Computed values

r2SCAN gives RbBiNb2O7 (Pmc21) a formation energy relative to the convex hull of 0.0 meV per atom, an atomisation energy per atom of 5.75 eV per atom, a ρ of 5.91 g/cm³ and a ΔHf (incl. SOC) of -2.453 eV per atom.
r2SCAN gives AgAu5Si (P4/mmm) a density of states at the Fermi energy of 0.29 per eV per atom.
r2SCAN+rVV10 gives RbK2TlCl4 (P2/m) a splitting of the top two valence bands of 0.87 eV.
r2SCAN+rVV10 predicts that Sr3Y4S8 (C2/m) has a density of states at the Fermi energy of 0.24 per eV per atom.
r2SCAN+rVV10 predicts that OsAs2 (010) on a cubic CdS (110) substrate has a separation work of 0.62 J/m2, a shortest interfacial contact distance of 2.23 Å and an interface dipole potential step ΔV of -0.11 eV.
r2SCAN+rVV10 gives Mg4CdTe5 (P3m1) (remark: without LO-TO splitting) a highest Γ-point phonon frequency of 286 cm^-1.
r2SCAN+U predicts that Ca4MnFe3Si10O30 (P1) has a Mn-site Vzz of -6.26 ×10²¹ V/m², an asymmetry parameter of the electric field gradient at Mn of 0.41, a magnitude of e²qQ/h at the Mn site of 49.9 MHz and a highest ν_NQR(Mn) of 14.5 MHz.
HSE06 with r2SCAN's spin-orbit shift gives a GeH/WSe2 van der Waals heterostructure a calculated band gap Eg of the bottom layer of 1.72 eV and a calculated band gap Eg of the top layer of 1.95 eV.